Simulation summary

| Formula | Space group | System | Method | Lowest Γ-point optical phonon frequency (r2SCAN, negative if imaginary) [1/cm] | Frequency of the top phonon branch at Γ at the r2SCAN level, ignoring LO-TO splitting [1/cm] | r2SCAN minimum phonon frequency ω<sub>min</sub> over cell-doubling modes (< 0 if imaginary) [1/cm] | Frequency of the leading phonon instability in r²SCAN (negative, 0 if no mode is unstable) [1/cm] | r²SCAN maximum phonon frequency ω<sub>max</sub> [1/cm] | Mean phonon wavenumber at the r²SCAN level [1/cm] |
|---|---|---|---|---|---|---|---|---|---|
| AgCdAlTe3 | Cm | - | r2SCAN+rVV10, harmonic | 27 | 332 | 20 | 0 | 346 | 129 |
| Y<sub>5</sub>SbTe<sub>4</sub> | I4/m, no. 87 | element: Te | r2SCAN+rVV10, harmonic | 49 | 184 | 35 | 0 | 185 | 115 |
| Zr3O3N2 | P-1 | - | r2SCAN, harmonic | 102 | 808 | 51 | 0 | 851 | 369 |
| Sc5C2Br9 | P-1 | - | r2SCAN, harmonic | 35 | 1283 | 21 | 0 | 1283 | 205 |